First-principles data

| Formula | Symmetry | Method | Remark | Bulk-to-shear modulus ratio | Longitudinal elastic wave velocity (v<sub>l</sub>) [km/s] | Shear sound velocity [km/s] | v<sub>m</sub> [km/s] | Θ<sub>D</sub> [K] | Minimal lattice thermal conductivity (k<sub>min</sub>) [W/m-K] |
|---|---|---|---|---|---|---|---|---|---|
| orthorhombic NiSn<sub>4</sub> | Ccce | r²SCAN | metallic, and in good metals electrons carry most of the heat | 2.22 | 3.53 | 1.88 | 2.10 | 220 | 0.50 |
| tetragonal IrPdZnAl | P4mm | r²SCAN | metallic, and in good metals electrons carry most of the heat | 2.38 | 5.13 | 2.66 | 2.98 | 371 | 1.0 |
| tetragonal La<sub>4</sub>SnSe<sub>3</sub> | I4/mmm | r²SCAN+rVV10 | metallic, and in good metals electrons carry most of the heat | 1.81 | 4.28 | 2.41 | 2.68 | 257 | 0.52 |
| rhombohedral Sc<sub>2</sub>ZrCu<sub>9</sub> | R-3m | r²SCAN | metallic, and in good metals electrons carry most of the heat | 2.90 | 5.15 | 2.50 | 2.81 | 346 | 0.97 |
| NaOH | Pbcm | r²SCAN | - | 1.65 | 5.82 | 3.37 | 3.74 | 526 | 1.6 |
| tetragonal Hf<sub>2</sub>Pd<sub>3</sub>Au | P4mm | r²SCAN | metallic, and in good metals electrons carry most of the heat | 2.63 | 4.33 | 2.18 | 2.44 | 282 | 0.73 |
| monoclinic MgMn<sub>3</sub>TiO<sub>8</sub> | Cm | r²SCAN+U | - | 2.20 | 7.14 | 3.80 | 4.24 | 563 | 1.6 |
| rhombohedral CdBr<sub>2</sub> | R-3m | r²SCAN+rVV10 | - | 2.06 | 2.60 | 1.41 | 1.57 | 153 | 0.32 |